DFT results

## trigonal Y2ZnAl3 in P3m1
GGA-PBEsol results
basal-plane ρλ: 18.11 10⁻¹⁶ Ω m²
ρ_0λ along c: 31.86 10⁻¹⁶ Ω m²
Poisson's ratio (Hill): 0.188
longitudinal sound velocity v_l (polycrystalline): 6.039 km s⁻¹
polycrystalline shear wave velocity: 3.742 km s⁻¹
θ_D from elastic constants: 450.7 K

## tetragonal PdPt3 in I4/mmm, lattice fixed to that of PdCu3
GGA-PBEsol results
basal-plane ρλ: 3.669 10⁻¹⁶ Ω m²
ρ_0λ along c: 4.055 10⁻¹⁶ Ω m²

## rhombohedral Y2Pt3Zn in R-3m
GGA-PBEsol results
basal-plane ρλ: 21.27 10⁻¹⁶ Ω m²
ρ_0λ along c: 10.42 10⁻¹⁶ Ω m²
Poisson's ratio (Hill): 0.316
longitudinal sound velocity v_l (polycrystalline): 4.357 km s⁻¹
polycrystalline shear wave velocity: 2.261 km s⁻¹
θ_D from elastic constants: 287.6 K

## Ba2PtAgN in P4/mmm
GGA-PBEsol results
basal-plane ρλ: 27.60 10⁻¹⁶ Ω m²
ρ_0λ along c: 14.68 10⁻¹⁶ Ω m²
Poisson's ratio (Hill): 0.293
longitudinal sound velocity v_l (polycrystalline): 3.622 km s⁻¹
polycrystalline shear wave velocity: 1.961 km s⁻¹
θ_D from elastic constants: 223.3 K

## MoP in P-6m2
TPSS results
basal-plane ρλ: 12.79 10⁻¹⁶ Ω m²
ρ_0λ along c: 9.180 10⁻¹⁶ Ω m²

## tetragonal VAu3 in P4/mmm, lattice fixed to that of NbAu3
r²SCAN results
basal-plane ρλ: 7.708 10⁻¹⁶ Ω m²
ρ_0λ along c: 12.99 10⁻¹⁶ Ω m²

## tetragonal PtZn2In in I-4m2, lattice fixed to that of PtAu2In
GGA-PBEsol results
basal-plane ρλ: 12.81 10⁻¹⁶ Ω m²
ρ_0λ along c: 21.24 10⁻¹⁶ Ω m²

## tetragonal Ti2Cu in I4/mmm
GGA-PBEsol results
basal-plane ρλ: 15.05 10⁻¹⁶ Ω m²
ρ_0λ along c: 15.78 10⁻¹⁶ Ω m²